[r2SCAN+rVV10] HfWO5 [Cc]: total magnetic moment = 0.00 μB/formula unit
[HSE06] Zn8NiSc15O32 [C2/m] (remark: the magnetic order is undecided): total magnetic moment = 1.00 μB/formula unit
[r²SCAN] LaNi2 [P6/mmm]: total magnetic moment = 0.00 μB/formula unit
[r2SCAN+U+rVV10] Cs2CrBr4 [P4/mmm]: total magnetic moment = 0.00 μB/formula unit
[r²SCAN] Ba2UO5 [Pnma]: total magnetic moment = 0.00 μB/formula unit
[r²SCAN] Li2HfN2 [Pmma]: total magnetic moment = 0.00 μB/formula unit
[r2SCAN+U] Mo4O11 [Pc] (remark: the magnetic order is undecided): total magnetic moment = 2.00 μB/formula unit
[r2SCANh] AgInS2 [R-3m]: total magnetic moment = 0.00 μB/formula unit
[vdW-DF-cx] HfRh [Pm-3m]: total magnetic moment = 0.00 μB/formula unit
[r2SCAN+U] CuFe2(AsO4)2(OH)2 [P-1]: total magnetic moment = 0.00 μB/formula unit
[r²SCAN] AlTi2N3 [I4/mmm]: total magnetic moment = 0.00 μB/formula unit
[HSE06] Fe7InN2 [Fm-3m]: total magnetic moment = 18.21 μB/formula unit
[r2SCAN+rVV10] NaAs2O3Cl [R3m]: total magnetic moment = 0.00 μB/formula unit
[GGA-PBE] MgIn3 [Pmmn]: total magnetic moment = 0.00 μB/formula unit
[r²SCAN] LiZnF3 [Pnma]: total magnetic moment = 0.00 μB/formula unit
[GGA-PBE] Ca2TiFeO6 [P4/mmm] (remark: another spin order may be lower): total magnetic moment = 2.67 μB/formula unit